Calculated properties

Q: What does HSE give for Ni<sub>3</sub>S<sub>2</sub> (nickel subsulphide) [Cmcm]?
A: The magnitude of the largest Ni magnetic moment within atomic spheres is 1.12 μB.

Task: estimate the HSE result for ZnNi<sub>2</sub>F<sub>6</sub> [P4<sub>2</sub>/mnm].
Answer: magnitude of the largest Ni magnetic moment within atomic spheres 1.76 μB

Task: estimate the HSE result for Rb<sub>2</sub>NaFeO<sub>3</sub> [Cmme].
Answer: magnitude of the largest Fe magnetic moment within atomic spheres 3.72 μB and magnitude of the largest O magnetic moment within atomic spheres 0.20 μB

Q: What does HSE give for C<sub>8</sub>H<sub>14</sub>CoO<sub>12</sub> [P-1]?
A: The magnitude of the largest Co magnetic moment within atomic spheres is 2.64 μB.